## Ag2PdO2 (Immm), holes
r2SCAN+SOC results
remark: The undoped crystal's own electrons and holes change the coefficient by 10 μV/K or more up to 10¹⁸ per cm³ at 300 K, up to 10²⁰ at 600 K and up to 10²⁰ at 900 K, and the second set's often at heavier doping and lower temperature too. Those values, of which some even have their sign reversed, hang on the gap, and on giving electrons and holes the same relaxation time. r2SCAN usually makes a gap too narrow. HSE06 gives these bands a gap of 1.10 eV
Seebeck coefficient (1e+18 cm⁻³ doping, 600 K): -35 uV/K
Seebeck coefficient (1e+19 cm⁻³ doping, 600 K): 102 uV/K
Seebeck coefficient (1e+20 cm⁻³ doping, 600 K): 279 uV/K
Seebeck coefficient (1e+21 cm⁻³ doping, 600 K): 132 uV/K

## Li2GeO3 (Cmc21), p-type conduction
r2SCAN+SOC results
Seebeck coefficient (1e+18 cm⁻³ doping, 600 K): 851 uV/K
Seebeck coefficient (1e+19 cm⁻³ doping, 600 K): 653 uV/K
Seebeck coefficient (1e+20 cm⁻³ doping, 600 K): 455 uV/K
Seebeck coefficient (1e+21 cm⁻³ doping, 600 K): 259 uV/K

## LaBi5O9 (Cm), p-type conduction
r2SCAN+SOC results
Seebeck coefficient (1e+18 cm⁻³ doping, 600 K): 723 uV/K
Seebeck coefficient (1e+19 cm⁻³ doping, 600 K): 525 uV/K
Seebeck coefficient (1e+20 cm⁻³ doping, 600 K): 325 uV/K
Seebeck coefficient (1e+21 cm⁻³ doping, 600 K): 111 uV/K

## matlockite (PbClF) (P4/nmm), p-type conduction
r2SCAN+SOC results
Seebeck coefficient (1e+18 cm⁻³ doping, 600 K): 770 uV/K
Seebeck coefficient (1e+19 cm⁻³ doping, 600 K): 571 uV/K
Seebeck coefficient (1e+20 cm⁻³ doping, 600 K): 373 uV/K
Seebeck coefficient (1e+21 cm⁻³ doping, 600 K): 179 uV/K